formula & space group & system & theory & remark & result \\
\hline
cubic Na$_3$Bi & - & electrons as charge carriers & HSE06 + SOC & - & Seebeck coefficient S at T = 300 K and doping concentration 1e+18 cm⁻³ -77 μV/K; Seebeck coefficient S at T = 300 K and doping concentration 1e+19 cm⁻³ -53 μV/K; Seebeck coefficient S at T = 300 K and doping concentration 1e+20 cm⁻³ -56 μV/K \\
SbAsTe3 & C2/m & electrons & r²SCAN + SOC & The undoped crystal's own electrons and holes change the coefficient by 10 μV/K or more up to 10¹⁸ per cm³ at 300 K, up to 10¹⁹ at 600 K and up to 10²⁰ at 900 K, and the second set's often at heavier doping and lower temperature too. Those values hang on the gap, and on giving electrons and holes the same relaxation time. r2SCAN usually makes a gap too narrow. HSE06 gives these bands a gap of 0.35 eV & Seebeck coefficient S at T = 300 K and doping concentration 1e+18 cm⁻³ -328 μV/K; Seebeck coefficient S at T = 300 K and doping concentration 1e+19 cm⁻³ -249 μV/K; Seebeck coefficient S at T = 300 K and doping concentration 1e+20 cm⁻³ -91 μV/K; Seebeck coefficient S at T = 300 K and doping concentration 1e+21 cm⁻³ -26 μV/K \\
tetragonal Be$_2$GeSiAs$_4$ & I-4 & p-type conduction & HSE06 + SOC & - & Seebeck coefficient S at T = 300 K and doping concentration 1e+18 cm⁻³ 432 μV/K; Seebeck coefficient S at T = 300 K and doping concentration 1e+19 cm⁻³ 246 μV/K; Seebeck coefficient S at T = 300 K and doping concentration 1e+20 cm⁻³ 101 μV/K; Seebeck coefficient S at T = 300 K and doping concentration 1e+21 cm⁻³ 35 μV/K \\
monoclinic BaSrTiSe$_4$ & P2$_1$/m & p-type conduction & r²SCAN + SOC & - & Seebeck coefficient S at T = 300 K and doping concentration 1e+18 cm⁻³ 629 μV/K; Seebeck coefficient S at T = 300 K and doping concentration 1e+19 cm⁻³ 431 μV/K; Seebeck coefficient S at T = 300 K and doping concentration 1e+20 cm⁻³ 234 μV/K; Seebeck coefficient S at T = 300 K and doping concentration 1e+21 cm⁻³ 65 μV/K \\
cubic CuSbF$_6$ & Fm-3m & p-type conduction & HSE06 + SOC & - & Seebeck coefficient S at T = 300 K and doping concentration 1e+18 cm⁻³ 779 μV/K; Seebeck coefficient S at T = 300 K and doping concentration 1e+19 cm⁻³ 593 μV/K; Seebeck coefficient S at T = 300 K and doping concentration 1e+20 cm⁻³ 394 μV/K; Seebeck coefficient S at T = 300 K and doping concentration 1e+21 cm⁻³ 197 μV/K \\
orthorhombic Ge$_4$Se$_3$S & Pmn2$_1$ & p-type conduction & r²SCAN + SOC & The undoped crystal's own electrons and holes change the coefficient by 10 μV/K or more up to 10¹⁸ per cm³ at 900 K, and the second set's often at heavier doping and lower temperature too. Those values hang on the gap, and on giving electrons and holes the same relaxation time. r2SCAN usually makes a gap too narrow. HSE06 gives these bands a gap of 1.11 eV & Seebeck coefficient S at T = 300 K and doping concentration 1e+18 cm⁻³ 540 μV/K; Seebeck coefficient S at T = 300 K and doping concentration 1e+19 cm⁻³ 344 μV/K; Seebeck coefficient S at T = 300 K and doping concentration 1e+20 cm⁻³ 160 μV/K; Seebeck coefficient S at T = 300 K and doping concentration 1e+21 cm⁻³ 57 μV/K \\
scheelite-type AgReO$_4$ & - & p-type conduction & r²SCAN + SOC & The holes are so heavy that they may hop rather than move in bands, which the calculation assumes & Seebeck coefficient S at T = 300 K and doping concentration 1e+18 cm⁻³ 796 μV/K; Seebeck coefficient S at T = 300 K and doping concentration 1e+19 cm⁻³ 598 μV/K; Seebeck coefficient S at T = 300 K and doping concentration 1e+20 cm⁻³ 400 μV/K; Seebeck coefficient S at T = 300 K and doping concentration 1e+21 cm⁻³ 201 μV/K \\
monoclinic GeAs & - & p-type conduction & HSE06 + SOC & - & Seebeck coefficient S at T = 300 K and doping concentration 1e+18 cm⁻³ 472 μV/K; Seebeck coefficient S at T = 300 K and doping concentration 1e+19 cm⁻³ 277 μV/K; Seebeck coefficient S at T = 300 K and doping concentration 1e+20 cm⁻³ 107 μV/K; Seebeck coefficient S at T = 300 K and doping concentration 1e+21 cm⁻³ 22 μV/K \\
SnNb3S6 & P6322 & electrons & r²SCAN + SOC & The undoped crystal's own electrons and holes change the coefficient by 10 μV/K or more up to 10²¹ per cm³ at 300 K, up to 10²¹ at 600 K and up to 10²¹ at 900 K, and the second set's often at heavier doping and lower temperature too. Those values, of which some even have their sign reversed, hang on the overlap, and on giving electrons and holes the same relaxation time. r2SCAN can close a real gap. HSE06 gives these bands no gap & Seebeck coefficient S at T = 300 K and doping concentration 1e+18 cm⁻³ 14 μV/K; Seebeck coefficient S at T = 300 K and doping concentration 1e+19 cm⁻³ 14 μV/K; Seebeck coefficient S at T = 300 K and doping concentration 1e+20 cm⁻³ 15 μV/K; Seebeck coefficient S at T = 300 K and doping concentration 1e+21 cm⁻³ 20 μV/K \\
orthorhombic Ba$_3$GeS$_5$ & Pnma & electrons as charge carriers & HSE06 + SOC & - & Seebeck coefficient S at T = 300 K and doping concentration 1e+18 cm⁻³ -540 μV/K; Seebeck coefficient S at T = 300 K and doping concentration 1e+19 cm⁻³ -344 μV/K; Seebeck coefficient S at T = 300 K and doping concentration 1e+20 cm⁻³ -164 μV/K; Seebeck coefficient S at T = 300 K and doping concentration 1e+21 cm⁻³ -38 μV/K \\
trigonal Ca$_{10}$(PO$_4$)$_6$Se & P-3 & electrons as charge carriers & r²SCAN + SOC & - & Seebeck coefficient S at T = 300 K and doping concentration 1e+18 cm⁻³ -485 μV/K; Seebeck coefficient S at T = 300 K and doping concentration 1e+19 cm⁻³ -291 μV/K; Seebeck coefficient S at T = 300 K and doping concentration 1e+20 cm⁻³ -124 μV/K; Seebeck coefficient S at T = 300 K and doping concentration 1e+21 cm⁻³ -30 μV/K \\
La3CuSnS7 & P63 & electrons & r²SCAN + SOC & - & Seebeck coefficient S at T = 300 K and doping concentration 1e+18 cm⁻³ -597 μV/K; Seebeck coefficient S at T = 300 K and doping concentration 1e+19 cm⁻³ -401 μV/K; Seebeck coefficient S at T = 300 K and doping concentration 1e+20 cm⁻³ -216 μV/K; Seebeck coefficient S at T = 300 K and doping concentration 1e+21 cm⁻³ -57 μV/K \\
rhombohedral SnSiO$_3$ & R-3 & p-type conduction & r²SCAN + SOC & - & Seebeck coefficient S at T = 300 K and doping concentration 1e+18 cm⁻³ 388 μV/K; Seebeck coefficient S at T = 300 K and doping concentration 1e+19 cm⁻³ 199 μV/K; Seebeck coefficient S at T = 300 K and doping concentration 1e+20 cm⁻³ 62 μV/K \\
Mg2CdTe3 & Cc & electrons & r²SCAN + SOC & - & Seebeck coefficient S at T = 300 K and doping concentration 1e+18 cm⁻³ -275 μV/K; Seebeck coefficient S at T = 300 K and doping concentration 1e+19 cm⁻³ -108 μV/K; Seebeck coefficient S at T = 300 K and doping concentration 1e+20 cm⁻³ -28 μV/K \\
monoclinic In$_3$SbS$_6$ & P2$_1$/m & p-type conduction & r²SCAN + SOC & - & Seebeck coefficient S at T = 300 K and doping concentration 1e+18 cm⁻³ 622 μV/K; Seebeck coefficient S at T = 300 K and doping concentration 1e+19 cm⁻³ 424 μV/K; Seebeck coefficient S at T = 300 K and doping concentration 1e+20 cm⁻³ 227 μV/K; Seebeck coefficient S at T = 300 K and doping concentration 1e+21 cm⁻³ 67 μV/K \\
orthorhombic AgInS$_2$ & Pna2$_1$ & electrons as charge carriers & HSE06 + SOC & - & Seebeck coefficient S at T = 300 K and doping concentration 1e+18 cm⁻³ -267 μV/K; Seebeck coefficient S at T = 300 K and doping concentration 1e+19 cm⁻³ -103 μV/K; Seebeck coefficient S at T = 300 K and doping concentration 1e+20 cm⁻³ -28 μV/K \\